DFT results

With DFT (r2SCAN), we obtain for Ni$_5$Y$_2$B$_4$ (C2/m) a principal component of the electric field gradient at the yttrium site of -2.90 ×10²¹ V/m² and an EFG asymmetry (Y) of 0.67.
Calculations on orthorhombic CoMnSi (Pnma) with DFT (r2SCAN) yield a principal component of the electric field gradient at the manganese site of -1.67 ×10²¹ V/m², an EFG asymmetry (Mn) of 0.62, a Mn quadrupolar coupling magnitude of 13.3 MHz, a highest NQR transition frequency for Mn of 3.75 MHz, a principal component of the electric field gradient at the cobalt site of -2.29 ×10²¹ V/m² and an EFG asymmetry (Co) of 0.28.